{"compound": "Cu6Au5In", "space_group": "Cmmm", "method": "r²SCAN", "energy above the convex hull [meV/atom]": 30, "cohesive energy per atom [eV per atom]": 3.63, "density of states at the Fermi level [per eV per atom]": 0.29, "γ_bare [mJ/(mol K²)]": 8.3, "mass per unit volume [g/cm³]": 13.84, "formation energy E_f calculated with spin–orbit coupling (SOC) [eV per atom]": -0.068}
{"compound": "Sr3YIrO6", "space_group": "R-3c", "method": "r²SCAN", "vibrational entropy at 50 K [J/(mol K)]": 16, "vibrational entropy at 100 K [J/(mol K)]": 67, "vibrational entropy at 200 K [J/(mol K)]": 173, "vibrational entropy at 298 K [J/(mol K)]": 256, "vibrational entropy at 600 K [J/(mol K)]": 430, "vibrational entropy at 1000 K [J/(mol K)]": 565}
{"compound": "Rb2HgSnTe4", "space_group": "I-42m", "method": "PET-OMAD-S (machine-learned potential)", "lowest zone-center optical phonon frequency (negative if imaginary) [cm^-1]": 25.30, "α_V/3 (300 K) [10⁻⁶/K]": 33.63, "in-plane (⊥ c) coefficient of linear thermal expansion at 300 K [10⁻⁶/K]": 27.79, "c-axis coefficient of thermal expansion (CTE) at 300 K [10⁻⁶/K]": 45.30, "Grüneisen parameter at 300 K": 1.369, "constant-pressure heat capacity at 300 K [J/(mol K)]": 204.32}
{"compound": "SrFeGa4", "space_group": "Pmma", "method": "r²SCAN", "energy above the convex hull [meV/atom]": 155, "cohesive energy per atom [eV per atom]": 3.23, "density of states at the Fermi level [per eV per atom]": 0.37, "γ_bare [mJ/(mol K²)]": 5.22, "mass per unit volume [g/cm³]": 6.11}
{"compound": "V2Mo4Ga3C3", "space_group": "C2/c", "method": "r²SCAN", "energy above the convex hull [meV/atom]": 40, "cohesive energy per atom [eV per atom]": 5.55, "density of states at the Fermi level [per eV per atom]": 0.61, "γ_bare [mJ/(mol K²)]": 17.2, "mass per unit volume [g/cm³]": 7.95}
{"compound": "Ba3CrO6", "space_group": "Cmc2_1", "method": "r2SCAN, harmonic, at constant volume", "constant-volume heat capacity at 298 K (r2SCAN, harmonic approximation) [J/(mol K)]": 202}
{"compound": "VWIn", "space_group": "P3m1", "system": "fixed VWAl cell", "method": "PBEsol+DMFT", "Sommerfeld coefficient γ [mJ/(mol K²)]": 2.016}
{"compound": "CoNi3", "space_group": "Imm2", "method": "PBEsol+DMFT", "Sommerfeld coefficient γ [mJ/(mol K²)]": 90.68}
{"compound": "Ni0.55N0.31Si0.14 glass", "method": "r²SCAN", "remark": "a learned potential made the glass", "vibrational entropy at 300 K [k_B per atom]": 2.68, "ZPVE [meV/atom]": 62.8}
{"compound": "Zn3Ta2O8", "space_group": "C2/c", "method": "r2SCAN, quasi-harmonic to first order, at constant pressure, with the electrons' part, if any", "r2SCAN isobaric heat capacity at 300 K [J/(mol K)]": 248}
{"compound": "Na6CaI8", "space_group": "Fm-3m", "method": "r2SCAN+rVV10", "heat capacity C_v at 50 K [J/(mol K)]": 210, "heat capacity C_v at 100 K [J/(mol K)]": 312, "heat capacity C_v at 200 K [J/(mol K)]": 356, "heat capacity C_v at 298 K [J/(mol K)]": 366, "heat capacity C_v at 600 K [J/(mol K)]": 372, "heat capacity C_v at 1000 K [J/(mol K)]": 374}
{"compound": "LaYMn2Si2C", "space_group": "Cm", "method": "r²SCAN", "energy above the convex hull [meV/atom]": 25, "cohesive energy per atom [eV per atom]": 5.08, "density of states at the Fermi level [per eV per atom]": 0.21, "γ_bare [mJ/(mol K²)]": 3.50, "mass per unit volume [g/cm³]": 5.44}
{"compound": "Ag4Al3", "space_group": "P-1", "method": "r²SCAN", "energy above the convex hull [meV/atom]": 29, "cohesive energy per atom [eV per atom]": 3.20, "density of states at the Fermi level [per eV per atom]": 0.23, "γ_bare [mJ/(mol K²)]": 3.78, "mass per unit volume [g/cm³]": 7.43}
{"compound": "CaZnBi", "space_group": "C2/m", "method": "r2SCAN+rVV10", "energy above the convex hull [meV/atom]": 90, "cohesive energy per atom [eV per atom]": 2.73, "density of states at the Fermi level [per eV per atom]": 0.03, "γ_bare [mJ/(mol K²)]": 0.18, "mass per unit volume [g/cm³]": 6.31, "formation energy E_f calculated with spin–orbit coupling (SOC) [eV per atom]": -0.563}
{"compound": "Ca3Ga2N4", "space_group": "I4_1/acd", "method": "r2SCAN, harmonic", "edge wavenumber ratio ν_high/ν_low for the first gap in the r2SCAN lattice vibration spectrum (1 in the absence of a gap)": 1, "zero-point energy (ZPE) calculated with r2SCAN [meV/atom]": 59.9, "vib. entropy (298 K, r2SCAN) [J/(mol K)]": 192.6}
{"compound": "CrRhTiO6", "space_group": "P4_2nm", "method": "r2SCAN+U", "energy above the convex hull [meV/atom]": 53, "density of states at the Fermi level [per eV per atom]": 0.17, "γ_bare [mJ/(mol K²)]": 3.60, "mass per unit volume [g/cm³]": 5.42}
{"compound": "CdAlBiTe", "space_group": "R3m", "method": "r2SCAN+rVV10", "vibrational entropy at 50 K [J/(mol K)]": 36.8, "vibrational entropy at 100 K [J/(mol K)]": 77.6, "vibrational entropy at 200 K [J/(mol K)]": 134.4, "vibrational entropy at 298 K [J/(mol K)]": 171.2, "vibrational entropy at 600 K [J/(mol K)]": 239.2, "vibrational entropy at 1000 K [J/(mol K)]": 289.6}
{"compound": "Co2Ni3Cu", "space_group": "P4/mmm", "method": "PBEsol+DMFT", "Sommerfeld coefficient γ [mJ/(mol K²)]": 115.92}
{"compound": "Cu2BeSiTe4", "space_group": "I-42m", "method": "r2SCAN+rVV10", "heat capacity C_v at 50 K [J/(mol K)]": 67.2, "heat capacity C_v at 100 K [J/(mol K)]": 122.4, "heat capacity C_v at 200 K [J/(mol K)]": 168.0, "heat capacity C_v at 298 K [J/(mol K)]": 183.2, "heat capacity C_v at 600 K [J/(mol K)]": 195.2, "heat capacity C_v at 1000 K [J/(mol K)]": 197.6}
{"compound": "NbRu5Si4", "space_group": "P4/mmm", "method": "r²SCAN", "energy above the convex hull [meV/atom]": 20, "cohesive energy per atom [eV per atom]": 6.27, "density of states at the Fermi level [per eV per atom]": 0.35, "γ_bare [mJ/(mol K²)]": 8.3, "mass per unit volume [g/cm³]": 9.07}
{"compound": "V3Sb2S6", "space_group": "P63/mcm", "method": "r²SCAN", "vibrational entropy at 50 K [J/(mol K)]": 30, "vibrational entropy at 100 K [J/(mol K)]": 87, "vibrational entropy at 200 K [J/(mol K)]": 201, "vibrational entropy at 298 K [J/(mol K)]": 290, "vibrational entropy at 600 K [J/(mol K)]": 469, "vibrational entropy at 1000 K [J/(mol K)]": 606}
{"compound": "BaNbAuAs2", "space_group": "I-4m2", "method": "PBEsol+DMFT", "Sommerfeld coefficient γ [mJ/(mol K²)]": 14.495}
{"compound": "Ti7SiN8", "space_group": "Fm-3m", "method": "r²SCAN", "vibrational entropy at 50 K [J/(mol K)]": 5, "vibrational entropy at 100 K [J/(mol K)]": 35, "vibrational entropy at 200 K [J/(mol K)]": 139, "vibrational entropy at 298 K [J/(mol K)]": 240, "vibrational entropy at 600 K [J/(mol K)]": 475, "vibrational entropy at 1000 K [J/(mol K)]": 667}
{"compound": "BaMnP2S8", "space_group": "P-3", "method": "r²SCAN", "heat capacity C_v at 50 K [J/(mol K)]": 70, "heat capacity C_v at 100 K [J/(mol K)]": 149, "heat capacity C_v at 200 K [J/(mol K)]": 228, "heat capacity C_v at 298 K [J/(mol K)]": 260, "heat capacity C_v at 600 K [J/(mol K)]": 288, "heat capacity C_v at 1000 K [J/(mol K)]": 295}